Calculated properties

Within r²SCAN+rVV10, the (101) face of orthorhombic Sb2Se3 (Se-terminated, with Se beneath) is found to have a surface relaxation Δz of the outer Se atoms (relative to the slab center, outward positive) of -0.21 Å.
The (100) face of PdS2O7 (P21/c) (Pd-terminated, with a half layer of O and O beneath) was studied in DFT-r2SCAN, where its surface relaxation Δz of the outer Pd atoms (relative to the slab center, outward positive) equals -1.34 Å.
Within DFT-r2SCAN, the (201) face of CuMg2O3 (C2/m) (O-terminated, with CuMg2O beneath) is found to have a surface relaxation Δz of the outer O atoms (relative to the slab center, outward positive) of 0.04 Å.
The (107) surface of Ce3Rh4Si4 (Immm) (ending in Rh over Rh and Si) was studied in DFT-r2SCAN, where its surface relaxation Δz of the outer Rh atoms (relative to the slab center, outward positive) equals -0.24 Å.
Within DFT-r2SCAN, the (110) face of high-temperature La2WO6 (O-terminated, with 2 O, a half layer of W, La2O, 2 O, O and LaO2 beneath) is found to have a surface relaxation Δz of the outer O atoms (relative to the slab center, outward positive) of 0.07 Å.
The (001) surface of Ba3LaPt2O9 (C2/c) (ending in half a plane of BaO over O) was studied in DFT-r2SCAN, where its surface relaxation Δz of the outer Ba atoms (relative to the slab center, outward positive) equals 0.12 Å and its surface relaxation Δz of the outer O atoms (relative to the slab center, outward positive) equals 0.19 Å.
Within DFT-r2SCAN, the (201) face of Sr2BN2Cl (Pnma) (Cl-terminated, with Sr beneath) is found to have a surface relaxation Δz of the outer Cl atoms (relative to the slab center, outward positive) of -0.05 Å.
The (110) surface of Al2SiO4F2 (Pnma) (ending in half a plane of O over Al, O, O, SiF2, AlO, AlO, SiF2, O, O, Al, 2 O and Al) was studied in DFT-r2SCAN, where its surface relaxation Δz of the outer O atoms (relative to the slab center, outward positive) equals -0.16 Å.
Within DFT-r2SCAN, the (001) face of Ge(SeO3)2 (P21/c) (O-terminated, with Se beneath) is found to have a surface relaxation Δz of the outer O atoms (relative to the slab center, outward positive) of -0.10 Å.
The (101) face of Y3RhSi2 (Pnma) (Y-terminated, with Y and YSi2 beneath) was studied in DFT-r2SCAN, where its surface relaxation Δz of the outer Y atoms (relative to the slab center, outward positive) equals -0.16 Å.
The (110) surface of MgCrO4 (Cmcm) (ending in O over Cr and 2 O) was studied in DFT-r2SCAN, where its surface relaxation Δz of the outer O atoms (relative to the slab center, outward positive) equals -0.10 Å.
The (10-1) face of Ba5LaS6 (C2/m) (S-terminated, with Ba5LaS4 beneath) was studied in r²SCAN+rVV10, where its surface relaxation Δz of the outer S atoms (relative to the slab center, outward positive) equals -0.10 Å.